Hf₂InN in R3̄m; MACE-MPA-0 (machine-learned potential); shear modulus (Hill average): 64.52 GPa; Young's modulus (Hill average): 167.7 GPa; elastic constant C11: 225.5 GPa; elastic constant C12: 75.45 GPa; elastic constant C13: 103.1 GPa; elastic constant C33: 246.4 GPa
triclinic tungstic oxide, interstitial Cu atom (Cuᵢ); r2SCAN with HSE06 band edges (remark: further charges may be stable); transition level above valence band (+3/+2): 0.74 eV; transition level below conduction band (+3/+2): 2.23 eV; transition level above valence band (+2/+1): 2.07 eV; transition level below conduction band (+2/+1): 0.90 eV
ScZr₂Ag in Pmma; r2SCAN meta-GGA; elastic constant (C11): 154 GPa; elastic constant (C12): 55.2 GPa; elastic constant (C13): 55.4 GPa; elastic constant (C22): 129 GPa; elastic constant (C23): 75.9 GPa; elastic constant (C33): 148 GPa
CdInPS in R3m, interstitial H atom (Hᵢ), in the growth that favours it most; r2SCAN+rVV10 with HSE06 band edges (remark: further charges may be stable); formation energy with Fermi level in mid gap: 1.19 eV
ordered EuI₁.₅Br₀.₅ in P3m1; HSE06 hybrid DFT; calculated least direct gap: 3.06 eV; calculated band gap with spin-orbit coupling: 2.72 eV
a-As₆Ge₁₀In₂₀Se₆₄; r2SCAN+rVV10 (remark: a learned potential made the glass; this method failed its lab check; its conductivities tend to be low); Allen-Feldman thermal conductivity at 300 K: 0.173 W/(m K); thermal diffusivity at 300 K: 0.125 mm²/s
Sc8Co2Bi in C2/m; r2SCAN meta-GGA; resistivity times mean free path along worst axis: 71.1 ×10⁻¹⁶ Ω m²
amorphous Al59P23Si18 oxide; r2SCAN+rVV10 (remark: a learned potential made the glass; this method failed its lab check; its conductivities tend to be low); Allen-Feldman thermal conductivity (600 K): 1.24 W/(m K)
VMnPd3 in C2/c; r2SCAN meta-GGA; net moment: 0.00 μB/atom
Ca₃SnCl₂ in Immm; r2SCAN+rVV10; states at Fermi level with spin-orbit coupling: 0.05 per eV per atom
α-titanium aluminum carbide 312; r2SCAN meta-GGA; plasma energy in r2SCAN: 3.30 eV; resistivity at 300 K of a square wire 8 nm wide in r2SCAN: 23.9 μΩ cm; phonon-limited resistivity at 77 K by Ziman's formula in r2SCAN: 1.03 μΩ cm; Drude lifetime of the electrons at 300 K: 26.6 fs; rise of the phonon-limited resistivity with temperature at 300 K in r2SCAN: 0.457 % per K; ratio of the highest to the lowest resistivity by direction in r2SCAN: 5.21
Pb₂CdO₂Cl₂ in C2/m; r2SCAN+rVV10; elastic constant (C44): 20.8 GPa; elastic constant (C55): 7.7 GPa; elastic constant (C66): 20.6 GPa; elastic constant (C15): -2.6 GPa; elastic constant (C25): -4.6 GPa; elastic constant (C35): -5.9 GPa
Sr3AlHO4 in I4/mcm, (101) surface, ending in half a plane of HO2 over Sr, O, SrAl, O, Sr, HO2 and Sr; r2SCAN meta-GGA; filled surface states above valence top: 0.37 eV; empty surface states below conduction bottom: 1.40 eV; tensile surface stress averaged over directions: 0.8 N/m
1L-GaTe on a HfTe₂ electrode; r2SCAN+rVV10; unrelaxed work of separation: 0.243 J/m²; spacing: 3.61 Å; work function of the contact: 4.89 eV; change of vacuum level on adding the sheet: -0.108 eV
U(PO4)Cl in Cmcm; r2SCAN+U; highest phonon frequency: 1211 cm-1; highest longitudinal phonon frequency at gamma: 1204 cm-1; mean phonon frequency: 407 cm-1; Debye temperature of the mean phonon frequency: 781 K; widest phonon gap: 264 cm-1; zero point energy: 75.7 meV/atom
ordered ZnSe₀.₅S₀.₂₅Te₀.₂₅ in Cm; Stillinger-Weber (force field); volume: 23.6 Å³/atom